Simulation summary

DFT-LDA gives Al₃BSb₄ [Amm2, no. 38] a unit cell volume of 408.3 Å³ and a number of atoms in the cell of 16.

PET-OMat-S (machine-learned potential) predicts that Sc₂Ti₂O₇ [C2/m, no. 12] has a unit cell volume of 296.0 Å³ and a number of atoms in the cell of 22.

r²SCAN+rVV10 predicts that La₆SnAs₄ [Cmcm, no. 63] has a cell volume of 1390 Å³ and a number of atoms in the cell of 44.

GGA-PBEsol gives L12 Pd3Sn [Pm-3m] a unit cell volume of 62.79 Å³, a number of formula units Z of 1 and a volume per atom of 15.70 Å³.

r²SCAN+rVV10 gives CaPbCl₆ [P312, no. 149] a conventional cell volume of 235.5 Å³ and a number of atoms in the cell of 8.

GGA-PBE predicts that KLi₂As [Pmmn, no. 59] has a conventional cell volume of 190.2 Å³ and a number of formula units Z of 2.

HSE12s predicts that ZrTi2Co2Si3 [Cmcm] has a cell volume (Z = 4) of 443.1 Å³.

GGA-PBEsol gives Ta₃Mo₃Si₂C₄ [P3m1, no. 156] a cell volume (Z = 1) of 146.1 Å³ and a volume per atom of 12.18 Å³.

PET-OMAD-S (machine-learned potential) predicts that Au₂In₄Pb [I4mm, no. 107] has a cell volume of 325.5 Å³, a number of atoms in the cell of 14 and a volume per atom of 23.25 Å³.

GGA-PBEsol predicts that NaCu₂InTiSe₄ [P-42m, no. 111] has a conventional cell volume (Z = 1) of 232.2 Å³ and a volume per atom of 25.80 Å³.

HSE gives Sc₂AsSb [C2/m, no. 12] a unit-cell volume of 181.8 Å³ and a number of atoms in the cell of 8.

GGA-PBE predicts that K₂MgFeF₆ [C2/m, no. 12] has a volume of the unit cell (Z = 2) of 282.8 Å³.